According to r2SCAN meta-GGA, FeO2 (iron dioxide) [P42/mnm] has a unit-cell volume of 59.10 Å³ and a number of atoms in the cell of 6.
According to r²SCAN+SOC, Ti2MoZn3 [P4/mmm] has a unit-cell volume of 89.07 Å³ and a number of atoms in the cell of 6.
At the r²SCAN+U+rVV10 level, Li3Ni4O7 [R3] shows a unit-cell volume (hexagonal axes, Z = 3) of 352.0 Å³.
At the SevenNet-0 (machine-learned potential) level, K2HN [R3m] shows a unit-cell volume (hexagonal axes, Z = 3) of 246.8 Å³.
At the GGA-PBEsol level, HfTiO4 (hafnium titanate) [P21212] shows a unit-cell volume (12 atoms) of 134.5 Å³.
At the GGA-PBEsol level, B7P3As2Sb2 [R3m] shows a unit-cell volume (hexagonal axes) of 584.9 Å³ and a number of atoms in the cell of 42.
At the DFT-LDA level, tetragonal lead titanate shows a unit-cell volume of 60.61 Å³ and a number of atoms in the cell of 5.
At the SevenNet-0 (machine-learned potential) level, VCr2Ta3C6 [P3] shows a unit-cell volume of 127.9 Å³, a number of formula units Z of 1 and a volume per atom of 10.66 Å³.
According to MACE-MPA-0 (machine-learned potential), AuAg4CuSn4 [Pm] has a unit-cell volume of 219.6 Å³ and a number of formula units Z of 1.
At the PET-OMat-S (machine-learned potential) level, NiAs-type BiNi shows a unit-cell volume of 78.23 Å³ and a number of atoms in the cell of 4.
According to GGA-PBEsol, SrCaTi2O6 [I-42m] has a unit-cell volume of 228.3 Å³ and a number of formula units Z of 2.
According to SevenNet-0 (machine-learned potential), MgBeZn4Se6 [P3m1] has a unit-cell volume (12 atoms) of 277.5 Å³.
At the r²SCAN+rVV10 level, SrCu2SnSe4 (copper strontium tin selenide) [Ama2] shows a unit-cell volume of 786.6 Å³, a number of formula units Z of 4 and a volume per atom of 24.58 Å³.
According to r2SCAN meta-GGA, AgNiSn2 [P-3m1] has a unit-cell volume (Z = 1) of 79.18 Å³ and a volume per atom of 19.79 Å³.
According to HSE06+D3(BJ), VNIF3 [P-1] has a unit-cell volume of 222.7 Å³ and a number of formula units Z of 2.
According to HSE06 hybrid DFT, hexagonal Mn3Sn has a unit-cell volume (Z = 2) of 147.1 Å³ and a volume per atom of 18.39 Å³.
According to r²SCAN+rVV10, Tl3Fe2Se4 [C2/m] has a unit-cell volume of 483.8 Å³ and a number of formula units Z of 2.
According to r²SCANh, SrPbCu4O4 [P21/c] has a unit-cell volume of 615.2 Å³ and a number of atoms in the cell of 40.
At the GGA-PBEsol level, GaAlAsSb [R3m] shows a unit-cell volume (hexagonal axes) of 314.3 Å³ and a number of formula units Z of 3.
At the r2SCAN meta-GGA level, Hg3CdO4 [I-42m] shows a unit-cell volume of 279.4 Å³ and a number of formula units Z of 2.
At the r²SCAN+SOC level, CaScPt2Al [I-4m2] shows a unit-cell volume of 203.2 Å³ and a number of formula units Z of 2.
According to r2SCAN meta-GGA, SrY4S6 [Cmcm] has a unit-cell volume of 1029 Å³ and a number of atoms in the cell of 44.
At the r²SCAN+rVV10 level, chalcopyrite zinc silicon arsenide shows a unit-cell volume of 339.8 Å³, a number of formula units Z of 4 and a volume per atom of 21.24 Å³.
According to r2SCAN meta-GGA, Ti3CN2 [C2/c] has a unit-cell volume (Z = 4) of 233.5 Å³ and a volume per atom of 9.730 Å³.